Q: What does DFT-HSE06 give for the orthorhombic Ca4CN4(102) surface in Pnma, No. 62 (N (out of CaN2) termination above C (out of CaC), Ca (out of CaC), CaN, CaCN2, CaN (out of CaN2) and N, from the bulk band edges)?
A: The surface ionization energy is 4.05 eV.